Calculated properties

Within HSEsol, CaAg2InS4 (I-42m) is found to have a unit cell volume (16 atoms) of 341.9 Å³ and a volume per atom of 21.37 Å³.
AlAu2Cu9 (P-3m1) was studied in optPBE-vdW, where its cell volume (12 atoms) equals 161.6 Å³ and its volume per atom equals 13.47 Å³.
Within LAK, PbAl2HfO6 (P4/mmm) is found to have a unit cell volume of 102.6 Å³, a number of formula units Z of 1 and a volume per atom of 10.26 Å³.
TlAgCd2Te3 (P6_3/mmc, #194) was studied in r²SCAN+rVV10, where its unit cell volume equals 454.2 Å³, its number of atoms in the cell equals 14 and its volume per atom equals 32.44 Å³.
Within r²SCAN+rVV10, LaCuSiSe4 (I-4, #82) is found to have a unit cell volume (14 atoms) of 341.5 Å³.
Within r²SCAN, Mg6Sn2Ge (P-3m1, #164) is found to have a volume of the unit cell of 219.1 Å³ and a number of atoms in the cell of 9.
Within PBE, ZrAu (Pm-3m, #221) is found to have a volume of the unit cell (Z = 1) of 40.36 Å³.
Within PET-MAD-S 1.6 (machine-learned potential), NbVO5 (Cm, #8) is found to have a unit cell volume of 183.9 Å³ and a number of formula units Z of 2.
Within LDA, CsCaHClF (Pmmm) is found to have a unit cell volume of 111.2 Å³, a number of atoms in the cell of 5 and a volume per atom of 22.25 Å³.
Ca5(BO3)3F (Cm, #8) was studied in r²SCANh, where its unit cell volume (36 atoms) equals 450.4 Å³.
As2OS2 (P4/nmm, #129) was studied in rVV10, where its volume of the conventional unit cell (10 atoms) equals 177.7 Å³.
hexagonal V2N was studied in r²SCAN, where its conventional cell volume (9 atoms) equals 92.97 Å³.